DFT results

Ga2AlP2N (space group No. 119) was studied in GGA-PBEsol (remark: without LO-TO splitting), where its highest phonon wavenumber at q = 0 (without LO–TO splitting) equals 514 cm^-1.
Within r²SCAN, ZrCuAl5 (space group P4/mmm) (remark: metallic, and in good metals electrons carry most of the heat) is found to have an electronic thermal conductivity from the Wiedemann–Franz law at 300 K of 22 W/(m·K), a Pugh's ductility index (B/G) of 2.10, a compressional wave velocity of 6.38 km s⁻¹, a shear wave velocity of 3.44 km s⁻¹, an average sound speed v_avg of 3.84 km s⁻¹, a characteristic Debye temperature Θ of 448 K and a minimum lattice thermal conductivity κ_min of 1.1 W/(m·K).
Within r²SCANh, ordered PbZr0.75Ti0.25O3 (space group No. 6) is found to have a calculated fundamental gap including spin–orbit effects of 3.69 eV, a mass density of 7.90 g/cm^3 and an energy relative to competing phases of 35 meV per atom.
La2Si2P5H (space group P21) was studied in HSE, where its calculated minimum direct energy gap equals 1.14 eV.